{"formula": "Rb2PtS2(011)", "sg": "Immm", "case": "terminated by Rb over S, from the bulk band edges", "xc": "r2SCAN+rVV10", "surface ionization potential (IP) [eV]": 2.74}
{"formula": "CdSb-type ZnSb(100)", "case": "terminated by Sb over Zn, from the bulk band edges", "xc": "hybrid DFT (HSE06)", "surface ionization potential (IP) [eV]": 4.74}
{"formula": "spinel ZnIn2O4", "sg": "Fd-3m", "case": "(100) surface, ending in half a plane of Zn over In2O4, from the bulk band edges", "xc": "hybrid DFT (HSE06)", "surface ionization potential (IP) [eV]": 6.94}
{"formula": "6H-perovskite Ba3InRu2O9(10-10)", "case": "terminated by a half layer of Ba2In2 over O, from the bulk band edges", "xc": "DFT (r2SCAN)", "surface ionization potential (IP) [eV]": 4.06}
{"formula": "NiC6N2H4Br2", "sg": "Pmc21", "case": "(100) surface, ending in half a plane of Br over NiC6N2H4, from the bulk band edges", "xc": "r2SCAN+rVV10", "surface ionization potential (IP) [eV]": 6.44}
{"formula": "SrSmCuS3", "sg": "Pnma", "case": "(001) surface, ending in half a plane of Sr over S, from the bulk band edges", "xc": "DFT (r2SCAN)", "remark": "4f levels left out", "surface ionization potential (IP) [eV]": 2.51}
{"formula": "SrCu2O2(100)", "sg": "I41/amd", "xc": "r2SCAN+U", "surface ionization potential (IP) [eV]": 4.12}
{"formula": "anhydrite (CaSO4)", "case": "(001) surface plane, terminated by O over CaSO2, from the bulk band edges", "xc": "hybrid DFT (HSE06)", "surface ionization potential (IP) [eV]": 8.61}
{"formula": "CuGa2O(SeO3)3(001)", "sg": "Pmna", "case": "terminated by O over Se, from the bulk band edges", "xc": "DFT (r2SCAN)", "surface ionization potential (IP) [eV]": 5.71}
{"formula": "ordered InTe0.25Se0.5S0.25", "case": "two-dimensional crystal", "xc": "GAM", "remark": "doubtful", "ionization potential (IP) [eV]": 5.79}
{"formula": "Ga2SnO4(120)", "sg": "Ama2", "case": "terminated by a half layer of O over O and Ga, from the bulk band edges", "xc": "DFT (r2SCAN)", "surface ionization potential (IP) [eV]": 6.80}
{"formula": "ordered Cd0.4Zn0.6Se(100)", "sg": "I-4m2", "case": "4.1 Å slab", "xc": "hybrid DFT (HSE06)", "surface ionization potential (IP) [eV]": 6.20}
{"formula": "ordered AgAlSe1.5S0.5(110)", "sg": "C2", "case": "terminated by S over Al, from the bulk band edges", "xc": "DFT (r2SCAN)", "surface ionization potential (IP) [eV]": 6.15}
{"formula": "PdSeO4(110)", "sg": "C2/c", "case": "terminated by a half layer of Pd over 2 O, from the bulk band edges", "xc": "DFT (r2SCAN)", "surface ionization potential (IP) [eV]": 7.03}
{"formula": "CuPt-type In0.5Ga0.5As(01-18)", "case": "terminated by InGaAs over As, from the bulk band edges", "xc": "hybrid DFT (HSE06)", "surface ionization potential (IP) [eV]": 5.02}
{"formula": "RhSbSe4", "sg": "C2/m", "case": "two-dimensional crystal, 1 ML", "xc": "rVV10", "surface ionization potential (IP) [eV]": 5.69}
{"formula": "anti-K2NiF4-type Sr4P2O(001)", "xc": "DFT (r2SCAN)", "surface ionization potential (IP) [eV]": 3.10}
{"formula": "NaCaP(110)", "sg": "F-43m", "xc": "DFT (r2SCAN)", "surface ionization potential (IP) [eV]": 3.94}
{"formula": "ordered In0.5Al0.5N(110)", "sg": "Pna21", "case": "terminated by InN over InN, from the bulk band edges", "xc": "hybrid DFT (HSE06)", "surface ionization potential (IP) [eV]": 6.02}
{"formula": "rutile MgF2(101)", "case": "12.8 Å slab", "xc": "DFT (LDA)", "surface ionization potential (IP) [eV]": 8.67}
{"formula": "HfSe2S(001)", "sg": "P21/m", "case": "terminated by 2 Se over Hf, from the bulk band edges", "xc": "r2SCAN+rVV10", "surface ionization potential (IP) [eV]": 5.78}
{"formula": "HgCd3Se4", "sg": "P-43m", "case": "(110) surface, ending in HgCdSe2 over Cd2Se2, from the bulk band edges", "xc": "hybrid DFT (HSE06)", "surface ionization potential (IP) [eV]": 6.20}
{"formula": "MgHfO3(10-14)", "sg": "R-3", "case": "terminated by a half layer of O over 2 O and MgHf, from the bulk band edges", "xc": "hybrid DFT (HSE06)", "surface ionization potential (IP) [eV]": 8.38}
{"formula": "ordered CdTe0.75S0.25(100)", "sg": "Pmn21", "case": "terminated by Cd2TeS over Cd, from the bulk band edges", "xc": "r2SCAN+rVV10", "surface ionization potential (IP) [eV]": 5.57}